First-principles data

Ca2TeSe in #123
functional: DFT-LDA
transverse wave speed c_T in a polycrystalline solid: 2.688 km s⁻¹
Debye temperature Θ_D from the average sound velocity: 294.4 K

Pb2SnLa in #123
functional: GGA-PBEsol
transverse wave speed c_T in a polycrystalline solid: 1.647 km s⁻¹
Debye temperature Θ_D from the average sound velocity: 179.8 K

YLa3S4 in #221
functional: PET-OMAD-S (machine-learned potential)
transverse wave speed c_T in a polycrystalline solid: 2.305 km s⁻¹
Debye temperature Θ_D from the average sound velocity: 268.7 K

LiNa7S4 in #215
functional: GGA-PBEsol
transverse wave speed c_T in a polycrystalline solid: 3.027 km s⁻¹
Debye temperature Θ_D from the average sound velocity: 357.5 K

Zn3HgS4 in P-43m
functional: GGA-PBEsol
transverse wave speed c_T in a polycrystalline solid: 2.284 km s⁻¹
Debye temperature Θ_D from the average sound velocity: 278.0 K

ZnMgSSe in #156, biaxial ε_∥ = -0.5%, (0001) plane
functional: GGA-PBEsol
transverse wave speed c_T in a polycrystalline solid: 2.377 km s⁻¹
Debye temperature Θ_D from the average sound velocity: 282.6 K

Mg2CaN2 in #164, biaxial ε_∥ = -2.4%, (0001) plane
functional: GGA-PBEsol
transverse wave speed c_T in a polycrystalline solid: 5.143 km s⁻¹
Debye temperature Θ_D from the average sound velocity: 728.7 K

TiLu3H8 in #221
functional: PET-OMAD-S (machine-learned potential)
transverse wave speed c_T in a polycrystalline solid: 2.767 km s⁻¹
Debye temperature Θ_D from the average sound velocity: 440.0 K

Ba4Se3O in #221
functional: GGA-PBEsol
transverse wave speed c_T in a polycrystalline solid: 2.209 km s⁻¹
Debye temperature Θ_D from the average sound velocity: 229.1 K

Al3P2As in #119
functional: GGA-PBEsol
transverse wave speed c_T in a polycrystalline solid: 3.922 km s⁻¹
Debye temperature Θ_D from the average sound velocity: 469.3 K

HgCdS2 in #8
functional: GGA-PBEsol
transverse wave speed c_T in a polycrystalline solid: 1.627 km s⁻¹
Debye temperature Θ_D from the average sound velocity: 186.5 K

ZnMgO2 in #156, biaxial ε_∥ = -0.75%, (0001) plane
functional: GGA-PBEsol
transverse wave speed c_T in a polycrystalline solid: 3.136 km s⁻¹
Debye temperature Θ_D from the average sound velocity: 462.3 K

VMoN2 in Imm2
functional: r²SCAN
transverse wave speed c_T in a polycrystalline solid: 5.534 km s⁻¹
Debye temperature Θ_D from the average sound velocity: 867.8 K

Cs2SnBr5Cl in I4mm
functional: PET-OMat-S (machine-learned potential)
transverse wave speed c_T in a polycrystalline solid: 0.995 km s⁻¹
Debye temperature Θ_D from the average sound velocity: 97.42 K

Na3KI4 in #221
functional: PET-OMAD-S (machine-learned potential)
transverse wave speed c_T in a polycrystalline solid: 1.449 km s⁻¹
Debye temperature Θ_D from the average sound velocity: 145.5 K

TaV2B6 in R-3m
functional: PET-OMAD-S (machine-learned potential)
transverse wave speed c_T in a polycrystalline solid: 5.230 km s⁻¹
Debye temperature Θ_D from the average sound velocity: 850.8 K